Computed values

Within r²SCAN, SnSi2S6 [C2/c] is found to have a phonon contribution to the entropy (T = 50 K) of 29.7 J/(mol K), a phonon contribution to the entropy (T = 100 K) of 82.8 J/(mol K), a phonon contribution to the entropy (T = 200 K) of 174.6 J/(mol K), a phonon contribution to the entropy (T = 298 K) of 244.8 J/(mol K), a phonon contribution to the entropy (T = 600 K) of 387.9 J/(mol K) and a phonon contribution to the entropy (T = 1000 K) of 499.5 J/(mol K).
Y4ScTe5 [I4/mmm] was studied in r²SCAN+rVV10, where its E_hull equals 46 meV atom⁻¹, its atomization energy per atom equals 4.90 eV/atom, its DOS at EF equals 0.46 per eV per atom, its bare electronic specific heat coefficient γ equals 10.8 mJ/(mol K²), its volumetric mass density equals 6.11 g/cc and its formation energy with SOC equals -1.480 eV/atom.
Within r²SCAN, Ca2MgPd4P3 [P-4m2] is found to have an E_hull of 113 meV atom⁻¹, an atomization energy per atom of 4.12 eV/atom, a DOS at EF of 0.48 per eV per atom, a bare electronic specific heat coefficient γ of 11.3 mJ/(mol K²) and a volumetric mass density of 5.90 g/cc.
CoAg6F12 [P-1, #2] was studied in r²SCAN+U, where its phonon contribution to the entropy (T = 50 K) equals 91 J/(mol K), its phonon contribution to the entropy (T = 100 K) equals 239 J/(mol K), its phonon contribution to the entropy (T = 200 K) equals 477 J/(mol K), its phonon contribution to the entropy (T = 298 K) equals 642 J/(mol K), its phonon contribution to the entropy (T = 600 K) equals 958 J/(mol K) and its phonon contribution to the entropy (T = 1000 K) equals 1197 J/(mol K).
Within PBEsol+DMFT, FeCrV [P4/nmm, #129] is found to have an electronic specific heat coefficient of 23.388 mJ/(mol K²).
Within r²SCAN, Nb3LaBa4O12 [Fmm2, #42] is found to have an E_hull of 71 meV atom⁻¹, an atomization energy per atom of 6.41 eV/atom, a DOS at EF of 0.15 per eV per atom, a bare electronic specific heat coefficient γ of 7.2 mJ/(mol K²) and a volumetric mass density of 6.33 g/cc.
Fe2TaTe3 [P21/m] was studied in r²SCAN+rVV10, where its phonon contribution to the entropy (T = 50 K) equals 31.8 J/(mol K), its phonon contribution to the entropy (T = 100 K) equals 87.6 J/(mol K), its phonon contribution to the entropy (T = 200 K) equals 172.2 J/(mol K), its phonon contribution to the entropy (T = 298 K) equals 228.0 J/(mol K), its phonon contribution to the entropy (T = 600 K) equals 330.0 J/(mol K) and its phonon contribution to the entropy (T = 1000 K) equals 405.6 J/(mol K).
Within r²SCAN, YCuSe2 [C2/m] is found to have a phonon contribution to the entropy (T = 50 K) of 18.4 J/(mol K), a phonon contribution to the entropy (T = 100 K) of 56.4 J/(mol K), a phonon contribution to the entropy (T = 200 K) of 114.0 J/(mol K), a phonon contribution to the entropy (T = 298 K) of 151.6 J/(mol K), a phonon contribution to the entropy (T = 600 K) of 220.0 J/(mol K) and a phonon contribution to the entropy (T = 1000 K) of 270.4 J/(mol K).
Within r²SCAN, La2PdPt3Ga2 [P3m1] is found to have an E_hull of 39 meV atom⁻¹, an atomization energy per atom of 5.37 eV/atom, a DOS at EF of 0.44 per eV per atom, a bare electronic specific heat coefficient γ of 8.24 mJ/(mol K²), a volumetric mass density of 11.11 g/cc and a formation energy with SOC of -1.010 eV/atom.
Within r²SCAN, CuPtNb6 [Pm-3, #200] is found to have an E_hull of 41 meV atom⁻¹, an atomization energy per atom of 6.23 eV/atom, a DOS at EF of 1.19 per eV per atom, a bare electronic specific heat coefficient γ of 22.40 mJ/(mol K²), a volumetric mass density of 9.98 g/cc and a formation energy with SOC of -0.217 eV/atom.
Cs2YZn3F12 [R-3m] was studied in r²SCAN, where its E_hull equals 20 meV atom⁻¹, its atomization energy per atom equals 4.13 eV/atom, its DOS at EF equals 0.19 per eV per atom, its bare electronic specific heat coefficient γ equals 8.3 mJ/(mol K²) and its volumetric mass density equals 4.35 g/cc.
Within r²SCAN+rVV10, Sn5TeSe5 [C2/m, #12] is found to have an E_hull of 82 meV atom⁻¹, an atomization energy per atom of 3.38 eV/atom, a DOS at EF of 0.42 per eV per atom, a bare electronic specific heat coefficient γ of 10.9 mJ/(mol K²), a volumetric mass density of 5.99 g/cc and a formation energy with SOC of -0.345 eV/atom.